Calculated properties

With r2SCAN, we obtain for Cs$_{2}$NaInF$_{6}$ [Fm-3m, No. 225] a unit cell volume (40 atoms) of 702.0 Å³. Calculations on Co$_{2}$CuBe$_{3}$ [P-3m1, No. 164] with r2SCAN yield a unit-cell volume (6 atoms) of 52.38 Å³. With r²SCAN+rVV10, we obtain for LaMg$_{3}$InAs$_{4}$ [P2/m, No. 10] a unit cell volume of 467.1 Å³ and a number of formula units Z of 2. Calculations on intermetallic KRb3Sr4Bi4 [I4mm, no. 107] with r2SCAN yield a cell volume V of 1143 Å³ and a number of formula units Z of 2. With MACE-MPA-0 (machine-learned potential), we obtain for W$_{3}$V [Fm-3m, No. 225] a unit cell volume (Z = 4) of 247.7 Å³ and a volume per atom of 15.48 Å³. Calculations on Tl$_{2}$HgF$_{4}$ [Cmmm, No. 65] with r2SCAN yield a unit cell volume (14 atoms) of 323.3 Å³. Calculations on TaV$_{3}$Nb$_{2}$N$_{6}$ [P-6, No. 174] with PBE yield a cell volume V (Z = 1) of 127.8 Å³. With r2SCAN, we obtain for BeSi$_{34}$B$_{2}$C$_{36}$ [Cm, No. 8] a unit cell volume of 1470 Å³ and a number of formula units Z of 2. With HSE06+D3, we obtain for LiGaSe$_{2}$ [Ibam, No. 72] a cell volume of 364.0 Å³ and a number of formula units Z of 4. With r2SCAN, we obtain for MgVRh$_{2}$ [Fm-3m, No. 225] a unit cell volume of 223.8 Å³ and a number of atoms in the cell of 16. Calculations on ReB3 [R-3m] with r2SCAN yield a unit cell volume (hexagonal axes) of 217.3 Å³ and a number of formula units Z of 6. Calculations on Ga$_{8}$TeSe$_{4}$S$_{3}$ [P3m1, No. 156] with rev-vdW-DF2 yield a cell volume V of 390.5 Å³ and a number of atoms in the cell of 16. With r²SCAN+rVV10, we obtain for RbHg$_{2}$Br$_{5}$ [P2$_{1}$/m, No. 11] a conventional cell volume (16 atoms) of 520.8 Å³. With r²SCAN+rVV10, we obtain for WSn$_{3}$Se$_{8}$ [P2/m, No. 10] a conventional cell volume of 304.5 Å³ and a number of atoms in the cell of 12. With r²SCAN+U, we obtain for Sr$_{16}$Sc$_{7}$ZrW$_{8}$O$_{48}$ [P1, No. 1] a conventional cell volume of 1044 Å³ and a number of atoms in the cell of 80. Calculations on NbZr$_{2}$SiO$_{8}$ [P-4m2, No. 115] with MACE-MPA-0 (machine-learned potential) yield a unit cell volume (Z = 1) of 131.4 Å³. Calculations on RhAu$_{2}$Zn$_{3}$ [P4/mmm, No. 123] with PET-OMAD-S (machine-learned potential) yield a volume of the conventional unit cell (6 atoms) of 87.15 Å³. With HISS+SOC, we obtain for Nb$_{2}$WMoC$_{4}$ [Cm, No. 8] a unit-cell volume of 171.0 Å³ and a number of formula units Z of 2. With PBEsol, we obtain for Hf$_{3}$ZrO$_{8}$ [P-4m2, No. 115] a conventional cell volume of 131.4 Å³ and a number of atoms in the cell of 12. Calculations on Ba$_{2}$Sr$_{2}$Ti$_{2}$Se$_{7}$S [P1, No. 1] with MACE-MPA-0 (machine-learned potential) yield a cell volume V of 442.0 Å³ and a number of atoms in the cell of 14. Calculations on Bi2GeS4 [R-3m] with rev-vdW-DF2 yield a unit-cell volume (hexagonal axes) of 512.4 Å³ and a number of atoms in the cell of 21. With MACE-MPA-0 (machine-learned potential), we obtain for EuRhSi$_{3}$ [I4mm, No. 107] a cell volume V (10 atoms) of 178.3 Å³. Calculations on Sc$_{8}$C$_{5}$ [C2/m, No. 12] with r2SCAN yield a unit cell volume (26 atoms) of 423.3 Å³ and a volume per atom of 16.28 Å³. Calculations on Fe$_{2}$Co$_{2}$Ni [I4mm, No. 107] with PBEsol yield a unit cell volume of 107.0 Å³, a number of atoms in the cell of 10 and a volume per atom of 10.70 Å³.